{"formula": "Rb2KAgO2", "sg": "Pnnm", "xc": "r2SCAN+rVV10", "effective mass of electrons [m_0]": 0.76}